Simulation summary

Mo5Ge3 in P63/mcm by vdW-DF3-opt2 → energy of formation 0.0 eV/atom
rhombohedral Ni-Bi compound Ni2Bi3 in No. 167 by r2SCAN+rVV10 → energy of formation 0.0 eV/atom
Mg2SiS4 in I-42m by DFT (PBEsol) → energy of formation -1.1 eV/atom
rhombohedral Na2SrV2O7 (sodium strontium vanadium oxide) in No. 155 by r2SCAN meta-GGA → energy of formation -2.6 eV/atom